Computed values

Formula; Space group; System; Method; Remark; Result
Mo2Ru; I4/mmm; -; HSEsol; -; lowest optical phonon frequency at Γ (imaginary shown as negative) -45.95 1/cm
MgO2; Pa-3; -3% uniaxial strain along [001]; DFT (PBEsol); -; lowest optical phonon frequency at Γ (imaginary shown as negative) 212.5 1/cm
TaMoSi; Fmmm; -; PET-OMAD-S (machine-learned potential); -; lowest optical phonon frequency at Γ (imaginary shown as negative) 118.0 1/cm
Zr2PdAl3; R-3m; -; EAM (force field); doubtful: it relaxed to a cell whose proportions differ from the given one's by over 8%; lowest optical phonon frequency at Γ (imaginary shown as negative) 84.90 1/cm
TiSn3S7Se; R3m; -; PET-MAD-S 1.6 (machine-learned potential); -; lowest optical phonon frequency at Γ (imaginary shown as negative) 58.31 1/cm
CaGa2As2O7; R32; -; HSE06 hybrid DFT; -; lowest optical phonon frequency at Γ (imaginary shown as negative) 48.90 1/cm
GaAl2BAs4; P3m1; -; PET-OMAD-S (machine-learned potential); -; lowest optical phonon frequency at Γ (imaginary shown as negative) 48.50 1/cm
Sb3GaP4; P3m1; on the lattice of In3GaP4; r2SCAN meta-GGA; -; lowest optical phonon frequency at Γ (imaginary shown as negative) -59.68 1/cm
Ni5SiAs; P4/mmm; -1% uniaxial strain along [001]; PET-OMat-S (machine-learned potential); -; lowest optical phonon frequency at Γ (imaginary shown as negative) 138.8 1/cm
Nb2MoWSe10; P-4m2; -; PET-OMAD-S (machine-learned potential); -; lowest optical phonon frequency at Γ (imaginary shown as negative) -31.73 1/cm
BaSr2In; I4/mmm; -; HSE06 hybrid DFT; -; lowest optical phonon frequency at Γ (imaginary shown as negative) 46.06 1/cm
argutite (GeO2); -; +1.8% shear strain between [001] and [100]; HSE06 hybrid DFT; -; lowest optical phonon frequency at Γ (imaginary shown as negative) 172.7 1/cm
CuInBi; P6_3mc; on the lattice of AuInBi; r2SCAN meta-GGA; -; lowest optical phonon frequency at Γ (imaginary shown as negative) 14.37 1/cm
CrGe; P213; +1.5% biaxial strain in the (001) plane; DFT (PBEsol); -; lowest optical phonon frequency at Γ (imaginary shown as negative) 128.6 1/cm
SrPdSb; P-6m2; -; DFT (PBEsol); -; lowest optical phonon frequency at Γ (imaginary shown as negative) 89.15 1/cm
YNi2Cu4; I4/mmm; -; SevenNet-l3i5 (machine-learned potential); -; lowest optical phonon frequency at Γ (imaginary shown as negative) 95.11 1/cm
sphalerite-type CdTe; -; +3% shear strain between [001] and [110]; optB88-vdW; -; lowest optical phonon frequency at Γ (imaginary shown as negative) 132.7 1/cm
In2AlP2As; P3m1; -1.5% biaxial strain in the (0001) plane; DFT (PBEsol); -; "lowest optical phonon frequency at Γ (imaginary shown as negative) 45.81 1/cm; Tr(κ_L)/3 at 300 K 30.65 W/(m K); phonon thermal conductivity perpendicular to the c-axis at 300 K 32.83 W/(m K); c-axis lattice thermal conductivity at 300 K 26.27 W/(m K); κ_l,avg (300 K, no isotope scattering) 30.74 W/(m K)"
W3TiRh2; Fmm2; -; PET-MAD-S 1.6 (machine-learned potential); -; lowest optical phonon frequency at Γ (imaginary shown as negative) 79.83 1/cm
CaMg2CdO4; Cmmm; -1.5% biaxial strain in the (001) plane; r2SCAN meta-GGA; -; "lowest optical phonon frequency at Γ (imaginary shown as negative) 126.8 1/cm; average ε_∞ 3.687; direction-averaged n(0) 1.920"
Li2Mg2InGaO6; C2; -; HSE06 hybrid DFT; -; lowest optical phonon frequency at Γ (imaginary shown as negative) 163.9 1/cm
In6GaAlN8; P3m1; -; GFN1-xTB (tight binding); -; lowest optical phonon frequency at Γ (imaginary shown as negative) 60.93 1/cm
Ir2PtCuAl2; C2; -; HSE06 hybrid DFT; -; lowest optical phonon frequency at Γ (imaginary shown as negative) 79.01 1/cm
ScInS2; R-3m; -; r2SCAN meta-GGA; -; lowest optical phonon frequency at Γ (imaginary shown as negative) 40.95 1/cm
BaLaAgO4; I4mm; -; DFT (PBEsol); -; lowest optical phonon frequency at Γ (imaginary shown as negative) -49.38 1/cm
Ge4SnTe5; R-3m; -; PET-MAD-S 1.6 (machine-learned potential); -; lowest optical phonon frequency at Γ (imaginary shown as negative) -91.22 1/cm
gamma-Ni2SiO4; -; -; rigid-ion Morse (force field); -; lowest optical phonon frequency at Γ (imaginary shown as negative) 161.3 1/cm
Ag2HgCl3I; P1; -; r2SCAN meta-GGA; -; "lowest optical phonon frequency at Γ (imaginary shown as negative) 18.24 1/cm; average ε_∞ 3.891; direction-averaged n(0) 1.973"
WPt5; P-62m; at 3 GPa; DFT (PBEsol); -; lowest optical phonon frequency at Γ (imaginary shown as negative) 82.23 1/cm
RbKAuAs; P2_1/m; -; r2SCAN meta-GGA; -; lowest optical phonon frequency at Γ (imaginary shown as negative) 42.94 1/cm
InGa2AlAs4; P-42m; -; DFT-LDA; -; lowest optical phonon frequency at Γ (imaginary shown as negative) 60.11 1/cm
Cs4SeS5; Cm; -; DFT (PBEsol); -; lowest optical phonon frequency at Γ (imaginary shown as negative) 29.99 1/cm